Simulation summary

At the r2SCAN+rVV10 level, C8H15F6N2P (space group P21/m) shows an energy above hull of 101 meV/atom, a cohesive energy of 4.38 eV/atom and a density of 1.66 g/cm³.
At the DFT-r2SCAN level, FeB-type NdPt shows an elastic constant (C44) of 39.9 GPa, an elastic constant (C55) of 29.1 GPa and an elastic constant (C66) of 39.9 GPa.
According to DFT-r2SCAN, Ba3Sr4O7 (space group Immm) (uniaxially strained by -2.4% along [001]) has a lowest optical phonon at the zone centre (negative if imaginary) of 58.37 cm⁻¹, a mean electronic relative permittivity of 3.709 and a long-wavelength refractive index (mean over directions) of 1.926.
According to r2SCAN+rVV10 with HSE06 band edges, a Se_Te center in Mg2Cd2TeSe3 (space group C2) (Δμ at the growth limit of lowest defect ΔHf) (remark: Its formation energy is below zero at every Fermi level, so either the crystal takes up this defect in bulk, or a competing phase that would limit it isn't listed) has a formation energy with Fermi level at valence band top (charge +2) of 0.75 eV and a formation energy with Fermi level at valence band top (charge 0) of -0.23 eV.